r²SCAN run on Au₂ErTm (space group No. 225) finished: resistivity at 300 K of a square wire 8 nm wide in r2SCAN = 32.8 μΩ cm
r²SCAN run on C₃Nb₂Zr (space group No. 139) finished: resistivity at 300 K of a square wire 8 nm wide in r2SCAN = 27.5 μΩ cm
r²SCAN run on NaPbPt6O8 (space group Pm-3) finished: resistivity at 300 K of a square wire 8 nm wide in r2SCAN = 26.2 μΩ cm